Formula & Symmetry & System & Functional & Remark & Result \\
\hline
AgSbF$_{6}$ & P$\bar{3}$1c & - & HSE06 hybrid DFT & - & computed bandgap energy 3.80 eV \\
Ca2RuH6 & Fm-3m & - & rMS-RPBEl & - & volume per atom 10.8 Å³ per atom \\
Pb$_{5}$HgS$_{3}$Te$_{3}$ & P3m1 & - & vdW-DF & - & volume per atom 32.7 Å³ per atom \\
Si$_{0.67}$Zr$_{0.17}$Al$_{0.09}$Ca$_{0.07}$O$_{1.19}$N$_{0.46}$ glass & - & - & r2SCAN+rVV10 & a learned potential made the glass & Born effective charge averaged over Al atoms 2.77 e; Born effective charge averaged over Ca atoms 2.50 e; Born effective charge averaged over N atoms -2.32 e; Born effective charge averaged over O atoms -1.95 e; Born effective charge averaged over Si atoms 3.30 e; Born effective charge averaged over Zr atoms 4.49 e \\
K$_{2}$NiRh$_{2}$Se$_{6}$ & C2/m & - & r2SCAN meta-GGA & - & hole eff. mass (5° from a) 2.8 m0; m$_{h}$* along b 3.0 m0; m* of holes at 5° from the normal to (001) 15 m0 \\
langasite-type Pb$_{3}$Mn$_{3}$P$_{2}$TeO$_{14}$ & - & substitutional Si on the P site, 1 in 4 & DD-r2SCANH & not the ground state & computed max. energy gap near E$_{F}$ 3.771 eV; computed HOMO-LUMO energy gap ΔE$_{HL}$ 3.771 eV; total magnetization of the cell 29 μB; maximum local spin moment 4.344 μB \\
ordered Mg$_{2}$IrSn$_{0.5}$Ge$_{0.5}$ & P$\bar{6}$m2 & tin-119 Mössbauer spectra & r2SCAN meta-GGA & - & Sn Mössbauer shift δ (w.r.t. CaSnO$_{3}$ or SnO$_{2}$) 1.60 mm/s; quadrupole splitting (QS) at the Sn site -2.55 mm/s; Sn-site V$_{zz}$ 30.8 ×10²¹ V/m²; EFG asymmetry parameter η at the Sn site 0.00 \\
Rb$_{4}$IrO$_{4}$ & C2/m & - & r2SCAN meta-GGA & - & atomization energy per atom with SOC 3.65 eV/atom \\
m-HfO$_{2}$ & - & substitutional La on the Hf site complexed with substitutional Lu on the Hf site & HSE06 hybrid DFT & the host may rearrange around La_Hf–Lu_Hf(0) & binding energy E$_{b}$ (energy released on pairing) for (La$_\text{Hf}$-Lu$_\text{Hf}$) (q = 0) from La$_\text{Hf}$ (q = 0) + Lu$_\text{Hf}$ (q = 0) 0.96 eV \\
Fm-3m Pt(110) on F-43m BP(110) & - & - & r2SCAN+rVV10 with HSE06 band edges & this method failed a lab check: a barrier's change between two metals on one substrate & φ$_{Bn}$ 1.36 eV; φ$_{Bp}$ 0.590 eV \\
GaCr$_{2}$VN$_{2}$ & P$\bar{6}$m2 & double counting: fixed, bands: r2scan, kelvin: 600 & r2SCAN+DMFT at 600 K with a fixed double counting & - & minimum of the magnetic-ion character at the VBM and at the CBM (DMFT, 0 if gapless or if the gap is set by a wide band) 0.00 % \\
Si$_{3}$Ge(112) [P$\bar{4}$m2] [diamond structure (110)]/InGaSb$_{2}$(100) [P$\bar{4}$m2] [zincblende (110)] heterojunction & - & - & r2SCAN+rVV10 with HSE06 band edges & - & band offset VBM(Si$_{3}$Ge) − VBM(InGaSb$_{2}$) -0.16 eV; band offset CBM(Si$_{3}$Ge) − CBM(InGaSb$_{2}$) 0.55 eV \\
ordered ScTe$_{0.5}$Se$_{0.375}$S$_{0.125}$ & R$\bar{3}$m & - & r2SCAN meta-GGA & - & ε$_{2}$ at 3 eV excluding the intraband (Drude) term 5.0; ε$_{2}$ at 5 eV excluding the intraband (Drude) term 7.5 \\
FeCoRuAl & F$\bar{4}$3m & - & r2SCAN meta-GGA & - & partial DOS of Fe 3d states at E$_{F}$ per eV and Fe atom 0.18; partial DOS of Co 3d states at E$_{F}$ per eV and Co atom 1.07; partial DOS of Ru 4d states at E$_{F}$ per eV and Ru atom 0.76; partial DOS of Al 3p states at E$_{F}$ per eV and Al atom 0.12 \\
SrPt$_{2}$Zn$_{5}$ & Immm & - & r2SCAN meta-GGA & - & ⟨q$_{Bader}$⟩(Sr) 1.42 e; ⟨q$_{Bader}$⟩(Pt) -1.31 e; ⟨q$_{Bader}$⟩(Zn) 0.24 e \\
Sr$_{2}$CuS$_{3}$ & Immm & - & DFT (PBEsol) & without LO-TO splitting & highest phonon wavenumber at q = 0 (without LO–TO splitting) 332 1/cm \\